First-principles data

amorphous Nb-doped Al$_{2}$O$_{3}$ (21 cation % Nb) was studied in r2SCAN+rVV10 (remark: a learned potential made the glass), where its harmonic heat capacity (100 K) equals 0.202 J/(g K), its harmonic heat capacity (150 K) equals 0.349 J/(g K), its harmonic heat capacity (200 K) equals 0.476 J/(g K), its harmonic heat capacity (250 K) equals 0.579 J/(g K), its harmonic heat capacity (300 K) equals 0.660 J/(g K) and its harmonic heat capacity (400 K) equals 0.770 J/(g K).
Within DFT (r2SCAN), intermetallic LaRhCuGa$_{2}$ [#129] is found to have an electrons per atom (filled shells, Cu 3d) of 9.7, a band centre from the Fermi level (filled shells, Cu 3d) of -3.29 eV, an electrons per atom (filled shells, Ga 4s) of 1.2, a band centre from the Fermi level (filled shells, Ga 4s) of -6.63 eV, an electrons per atom (filled shells, Ga 4p) of 2.2 and a band centre from the Fermi level (filled shells, Ga 4p) of -2.67 eV.
intermetallic Mg$_{3}$Ga$_{4}$Al$_{4}$ [#71] was studied in DFT (r2SCAN), where its interband ε2 (0.5 eV) equals 91, its interband ε2 (0.75 eV) equals 86, its interband ε2 (1 eV) equals 64, its interband ε2 (1.25 eV) equals 53, its interband ε2 (1.5 eV) equals 43 and its interband ε2 (2 eV) equals 32.
Within DFT (r2SCAN), strontium gold zinc germanide (Sr$_{2}$Au$_{3}$ZnGe$_{4}$) [#115] is found to have a colour CIELAB (L*) of 73, a colour CIELAB (a*) of 1, a colour CIELAB (b*) of -2 and a colour CIELAB (C*) of 3.
Within DD-RSH-CAM, a hydrogen interstitial defect in BaAsSe$_{3}$ [#14] is found to have a transition level above valence band (+1/-1) of 1.73 eV and a transition level below conduction band (+1/-1) of 1.13 eV.
Within r2SCAN+rVV10, amorphous La$_{23.4}$Hf$_{10.4}$Al$_{9.5}$O$_{29.5}$N$_{27.2}$ (remark: a learned potential made the glass; this method failed its lab check; its conductivities tend to be low) is found to have a Allen-Feldman thermal conductivity at 300 K of 0.717 W/(m K) and a thermal diffusivity at 300 K of 0.341 mm²/s.
Within r2SCAN+rVV10 shifted to the HSE06 gap, C$_{12}$H$_{19}$NO$_{2}$ [#9] is found to have a refractive index at long wavelengths of 1.66, an electronic permittivity of 2.74, a refractive index at 589 nm of 1.67, a birefringence at long wavelengths of 0.074, a birefringence at 589 nm of 0.080 and a Abbe number of 61.
In3AlNP3 [Cm] (+5.4% shear strain between [001] and [010]) was studied in GFN1-xTB (tight binding), where its energy relative to the unstrained cell equals 5.158 meV/atom and its shear stress equals 1.386 GPa.
Measurements on BaCO3 (Pnma) find a formation enthalpy of -1213 kJ/mol (witherite, 298 K). witherite (barium carbonate) [#62] was studied in PET-OMATPES (a learned potential that was trained on r2SCAN), at its own relaxed structure and not DFT's, where its formation energy equals -2.43 eV per atom.
NaCdInCl6 [P-31c] was studied in r2SCAN+rVV10, where its electron effective mass equals 0.52 electron masses.
intermetallic CaNi$_{4}$In [#216] was studied in DFT (r2SCAN), where its unscreened plasma energy of free electrons equals 3.45 eV, its lowest plasmon equals 9.43 eV, its plasmonic quality −ε1/ε2 at 633 nm equals 0.91, its sunlight absorbed by an opaque piece equals 36 %, its daylight through a 10 nm film equals 36 % and its mean interband ε2 from 800 to 2500 nm equals 55.
barium tantalum oxide (Ba$_{4}$Ta$_{2}$O$_{9}$) [#15] was studied in r2SCAN shifted to the HSE06 gap, where its refractive index at 589 nm (nearly perpendicular to the ab plane) equals 1.99, its refractive index at 589 nm (at 8° from a) equals 2.02 and its refractive index at 589 nm (along b) equals 2.03.